r2SCAN with HSE06 band edges predicts that a vacant Ca site (Va_{Ca}) in monoclinic strontium calcium hafnium oxide Sr3CaHf4O12 [Pm, monoclinic] has a transition level above valence band (+2/+1) of 0.28 eV, a transition level below conduction band (+2/+1) of 5.62 eV, a transition level above valence band (-1/-2) of 1.22 eV and a transition level below conduction band (-1/-2) of 4.69 eV. r2SCAN+rVV10 predicts that tetragonal BaHfN2 (001) on top of tetragonal AgAlS2 (101) has a work of separation of 0.99 J/m², a shortest distance across of 2.05 Å and an interface dipole of -2.46 eV. r²SCAN gives PX-phase lead titanium oxide a density of 6.84 g/cm³, an energy above competing phases of 5 meV/atom and a cohesive energy of 5.74 eV/atom. Experiment gives PbTiO3 (P4mm) a density of 7.9 g/cm³ (single crystal). evGW0@r2SCAN predicts that monoclinic Li4Al2GaBSe8 [C2, monoclinic] has a calculated band gap of 4.2 eV. r²SCAN predicts that rhombohedral Sr-Pt-In compound SrPt2In [R-3m, rhombohedral] has a plasma frequency of 5.27 eV, a rms Fermi velocity of 8.67 ×10⁵ m/s, a resistivity times mean free path of 16.0 ×10⁻¹⁶ Ω m², a lowest plasma frequency of 2.43 eV, a highest plasma frequency of 6.22 eV and a resistivity times mean free path along best axis of 11.8 ×10⁻¹⁶ Ω m². r²SCAN predicts that tetragonal indium neptunium oxide In2NpO6 [P42/mnm, tetragonal] has an electron mass (in the ab plane) of 2.5 m_e and an electron mass (along c) of 4.2 m_e. CCSD(T) embedded in RPA+ gives interstitial Al diffusion in bixbyite yttrium(III) oxide (q = +3) (remark: this method missed its lab check) a migration barrier (in all three dimensions) of 1.88 eV. N12 predicts that hexagonal potassium indium oxide KInO2 [P63/mmc, hexagonal] (remark: without LO-TO splitting) has a top optical phonon of 504 cm⁻¹.